Simulation summary

EuO9Si3Sn [P-6c2, #188] by DFT (r2SCAN) → mean Bader basin volume (Eu) 21.1 Å³, mean Bader basin volume (Sn) 9.6 Å³, mean Bader basin volume (Si) 2.8 Å³, mean Bader basin volume (O) 16.2 Å³
AlCaCuZn [R3m, #160] by DFT (r2SCAN) → shear modulus 36.1 GPa, Young's modulus 89.8 GPa, Poisson ratio 0.24, density 4.06 g/cm³, hydrostatic bulk modulus 54.1 GPa, universal anisotropy index 1.6
AlBGaInP4 [Pm, #6] by DFT (LDA) → energy of mixing from InAl2BP4 and InGa2BP4 in the Amm2 structure 0.046 meV/atom
Ga2STe2 [Cm] by AFQMC → cohesive energy 3.244 eV/atom